Simulation summary

* tetragonal ZnBeO2 (I-42d): r2SCAN+U, scaled to measurement r2SCAN+U-derived photon energy of Mn(II) emission 2.18 eV